First-principles data

crystal  space group  system  functional  remark  result
crystalline NbAlN₂/Al₂O₃ gate stack, with 7 O/nm² at the interface  -  -  r2SCAN  a learned potential made the glass; this method failed its lab check  eWF 5.037 eV
SnGeSi₄  P3m1  -  PBE0-1/3  -  calculated energy band gap 1.76 eV
Sr-Zn-In compound Sr₂Zn₅In  Cmcm  -  r2SCAN  -  reflectance dip wavelength 460 nm; reflectivity at the dip 52 %
Mg-Hf-Zn-Sn compound MgHfZnSn  Pmmm  -  r2SCAN  -  CIELAB lightness 78; redness (a*) 0.00; colour coordinate b* 0.00; C*ab 0.00
CuBrCl  Cm  -  r²SCAN+U+rVV10  -  closest Cu–Cl contact distance 2.29 Å; closest Cu–Br contact distance 2.41 Å
CaMg2Zn2In2  R-3m  -  r2SCAN  -  mean net atomic charge of Ca from Bader analysis 1.38 e; mean net atomic charge of Mg from Bader analysis 1.40 e; mean net atomic charge of Zn from Bader analysis -0.53 e; mean net atomic charge of In from Bader analysis -1.56 e
HfZr2Ni3PdAs4  Pm  -  r2SCAN  -  plasma energy 1.01 eV; rms Fermi velocity ⟨v_F²⟩^(1/2) 2.11 ×10⁵ m/s; ρ0λ product 110 ×10⁻¹⁶ Ω m²; smallest intraband plasma frequency 0.79 eV; largest principal plasma frequency 1.11 eV; ρ0λ along the best axis 86.4 ×10⁻¹⁶ Ω m²
4H-SiC  -  pair made of a C-on-Si antisite defect and a Sc dopant on a Si site (C_Si–Sc_Si)  HSE06  -  Eb (positive = bound) for C_Si× + Sc_Si× + h⁺ ⇌ (C_Si–Sc_Si)• 0.95 eV; Eb (positive = bound) for C_Si× + Sc_Si× ⇌ (C_Si–Sc_Si)× 0.73 eV; Eb (positive = bound) for C_Si× + Sc_Si′ ⇌ (C_Si–Sc_Si)′ 0.08 eV